DFT results

- orthorhombic K2Cu2ZrTe4 (C222, orthorhombic): r2SCAN+rVV10 volume 30 Å³/atom
- orthorhombic ordered GaP0.25As0.75 (Amm2, orthorhombic): SCAN+rVV10 volume 22 Å³/atom
- tetragonal ordered Mg0.25Zn0.75Te (102) surface (I-42m, tetragonal), outermost layer MgZn3Te4, subsurface MgZn3Te4, from the bulk band edges: DFT-HSE06 surface electron affinity 3.4 eV
- tetragonal TiCo4Ga5 (P4/mmm, tetragonal): DFT-r2SCAN mean Bader charge (Ti) 0.95 e, mean Bader charge (Co) -0.34 e, mean Bader charge (Ga) 0.08 e
- orthorhombic ErPtAl (Pnma, orthorhombic): DFT-r2SCAN shear modulus 42.0 GPa, Young's modulus 114 GPa, Poisson ratio 0.35, density 11.3 g/cm³, hydrostatic bulk modulus 127 GPa, universal anisotropy index 0.83
- triclinic C24H48N2O2 (P-1, triclinic): r2SCAN+rVV10 mean Bader charge (C) 0.07 e, mean Bader charge (H) 0.04 e, mean Bader charge (O) -0.69 e, mean Bader charge (N) -1.11 e
- orthorhombic TlVF8 (Amm2, orthorhombic), under uniaxial strain of -1% in the [001] direction: DFT-PBEsol volume 13 Å³/atom
- tetragonal Rh2NiAl3 (P4/mmm, tetragonal): DFT-r2SCAN volume 13 Å³/atom